According to MACE-MPA-0 (machine-learned potential), Ge2 N2 O1 (#12) has a unit cell volume of 214.1 Å³, a number of atoms in the cell of 20 and a volume per atom of 10.70 Å³.
According to r2SCAN+rVV10, Ag1 Br1 F4 (#12) has a cell volume V (Z = 2) of 183.1 Å³.
According to r²SCAN, Au2 Cu1 Mg3 Y3 (#189) has a cell volume (Z = 1) of 199.8 Å³ and a volume per atom of 22.20 Å³.
According to r²SCAN, Be1 Ga2 Ge1 N4 (#111) has a cell volume (Z = 1) of 82.24 Å³ and a volume per atom of 10.28 Å³.
At the HSE level, La1 O4 Ti1 Tl1 (#129) shows a cell volume V (Z = 2) of 218.3 Å³.
According to r2SCAN+rVV10, ordered GeS0.5Se0.5 (#31) has a unit cell volume (8 atoms) of 179.2 Å³.
At the PET-OMAD-S (machine-learned potential) level, Al1 In1 N2 (#156) shows a unit-cell volume of 144.8 Å³ and a number of formula units Z of 3.
At the PET-OMat-S+D3(BJ) (machine-learned potential) level, C26H34N4 (#2) shows a unit-cell volume (Z = 1) of 505.7 Å³ and a volume per atom of 7.901 Å³.